First-principles data

C7H7NO3 [P-1, triclinic]; r2SCAN+rVV10; computed Eg 2.7 eV
Ce3N2Te2 [C2/m, monoclinic]; DFT (r2SCAN); Drude plasma frequency 0.45 eV; Fermi velocity vF (rms) 0.31 ×10⁵ m/s; resistivity–mean free path product (ρλ) 100 ×10⁻¹⁶ Ω m²; lowest free-carrier plasma energy 0.31 eV; largest intraband plasma frequency 0.56 eV; resistivity scaling figure of merit ρλ for the best axis 71.4 ×10⁻¹⁶ Ω m²
Ti2VPt [P42/mmc]; DFT (r2SCAN); average volume of titanium atoms by Bader partitioning 11.1 Å³; average volume of vanadium atoms by Bader partitioning 12.4 Å³; average volume of platinum atoms by Bader partitioning 25.7 Å³
CoSi(BO3)2 [R-3], at 600 K; r2SCAN+U; median mean free path of heat-carrying phonons 17 nm; median group velocity vg of the heat carriers 4.9 km/s; median lifetime of the phonons responsible for heat conduction 3.2 ps
AuGa [P6_3/mmc, hexagonal]; DFT-PBEsol; lowest optical phonon frequency at Γ (imaginary shown as negative) 53.14 cm⁻¹
Rh3PdGe2 [Pmc2_1, orthorhombic]; DFT (r2SCAN); C44 63.9 GPa; C55 94.8 GPa; C66 62.7 GPa
RhPt7B3 [Cm, monoclinic]; DFT (r2SCAN); lightness in the CIE L*a*b* color space 80; CIELAB red-green coordinate a* 1; colour coordinate b* 3; chroma in the CIE L*a*b* colour space 4
Pb2GdAl3O8 [Pn-3m, cubic]; DFT (r2SCAN) (remark: has imaginary modes); most negative phonon frequency -37 cm⁻¹; highest phonon frequency ω_max 997 cm⁻¹
TiO2 [P3_121, trigonal]; DFT (r2SCAN); mn* parallel to the (001) plane 1.9 m₀; electron effective mass along c 1.4 m₀ [measured: TiO2 (anatase, I41/amd): electron mass = 1 m_e (approximate), electron mass = 1 m_e (single crystal)]
CuAl [P-6m2, hexagonal]; DFT (r2SCAN); B0 126 GPa
Fr2RhF5 [P4/mmm, tetragonal], -2% biaxial strain parallel to (001); DFT-PBEsol; atomic volume 22 Å³/atom
gibbsite Al(OH)3 [P21/c]; r2SCAN+rVV10; highest phonon frequency ω_max 3748 cm⁻¹; ωLO,max at Γ 3748 cm⁻¹; average phonon wavenumber 1001 cm⁻¹; TD derived from the average phonon frequency 1919 K; largest frequency gap in the phonon band structure 2268 cm⁻¹; zero-point vibrational energy 186.1 meV atom⁻¹
C6H18Cl4P2Re [P21/c]; r2SCAN+rVV10; average electron effective mass 28.00 m₀
MgPd6As2 [C2/m, monoclinic]; DFT (r2SCAN); formation energy from the elements -0.4 eV atom⁻¹
TiMnRhPb [F-43m, cubic]; DFT-PBEsol; B0 189 GPa
AuInSn [P4_2/mmc, tetragonal]; DFT (r2SCAN); Drude plasma frequency 6.56 eV; Fermi velocity vF (rms) 10.9 ×10⁵ m/s; resistivity–mean free path product (ρλ) 13.0 ×10⁻¹⁶ Ω m²; lowest free-carrier plasma energy 6.25 eV; largest intraband plasma frequency 6.71 eV; resistivity scaling figure of merit ρλ for the best axis 12.4 ×10⁻¹⁶ Ω m²
TmYCr2O8 [F222, orthorhombic]; hybrid DFT (HSE06) (remark: 4f levels left out); computed Eg 1.9 eV
ReIr3 [P6_3/mmc, hexagonal]; DFT (r2SCAN) (remark: doubtful); electronic DOS in a window of about ±0.2 eV centered on the Fermi energy 0.773 states/eV per atom
Cs3Na2SnP3 [Cmce]; hybrid DFT (HSE06); computed Eg^dir 1.95 eV; computed SOC-corrected band gap 1.94 eV
BiCdF6 [P-31c, trigonal]; DFT (r2SCAN); E_above_hull 73 meV atom⁻¹; cohesive energy 3.34 eV atom⁻¹; density ρ 5.47 g/cm^3; formation enthalpy with spin-orbit coupling -2.188 eV atom⁻¹
Ba6AuP [P-31c, trigonal]; DFT (r2SCAN); net spin moment 0.0 μB per atom
Rb3CrH6 [Fm-3m]; N12; lowest optical phonon frequency at Γ (imaginary shown as negative) 62.53 cm⁻¹
ScGeSbO6 [P4_2nm, tetragonal], 300 K; DFT (r2SCAN); ω at 50% κph accumulation (100 nm grains) 125 cm⁻¹; ω at 90% κph accumulation (100 nm grains) 297 cm⁻¹
CaLa2SnN [P4/mmm, tetragonal]; r2SCAN+rVV10; small-sphere absorption in water over the 400–700 nm range 13 μm²/μm³; small-sphere absorption in water over the 700–1350 nm range 8.7 μm²/μm³
Ni5In2 [Cccm, orthorhombic]; TM; electronic DOS in a window of about ±0.4 eV centered on the Fermi energy 1.001 states/eV per atom
LiGe [I41/a], holes; HSE06+SOC; Seebeck coefficient S at room temperature and doping concentration 1e+18 cm⁻³ -6 uV/K; Seebeck coefficient S at room temperature and doping concentration 1e+19 cm⁻³ -4 uV/K; Seebeck coefficient S at room temperature and doping concentration 1e+20 cm⁻³ 15 uV/K; Seebeck coefficient S at room temperature and doping concentration 1e+21 cm⁻³ 24 uV/K
Cs2Ce2HfSe6 [C2/m, monoclinic]; r2SCAN+rVV10; magnitude of the spin contribution to the cerium magnetic moment in the presence of SOC 1.00 Bohr magnetons
Cu2ZnGeSe2S2 [Pmn2_1, orthorhombic], F-for-S substitution (F_S), Wyck. 2a, frac. coords. 0 0.34 0.11; r2SCAN with HSE06 band edges; transition level ε(+/−) measured from the VBM 0.73 eV; transition level ε(+/−) measured down from the CBM 0.72 eV
MgNb4O10 [P1, triclinic]; DFT (r2SCAN); average self-force constant of Mg 190 N/m; average self-force constant of Nb 450 N/m; average self-force constant of O 214 N/m
YI2F [Immm, orthorhombic]; r2SCAN+rVV10; in-plane me* 0.53 m₀; electron DOS effective mass 1.1 m₀; CB effective density of states at room temperature 2.9e+19 cm^-3; spacing of the two lowest CBs 1.53 eV; hole effective mass 1.2 m₀; hole eff. mass (in-plane) 0.89 m₀
ZnGaAlO4 [Imma, orthorhombic], Mn-for-Ga substitution (Mn_Ga); r2SCAN, against HSE06's band edges; donor transition level below the conduction band minimum 2.05 eV; acceptor charge transition level referenced to the VBM 4.09 eV; trap depth of the deepest defect level, relative to the nearest band edge 2.05 eV
Ba2GaWO6 [R-3m, rhombohedral]; hybrid DFT (HSE06); max. abs. magnetic moment per W atom (within atomic spheres) 0.45 Bohr magnetons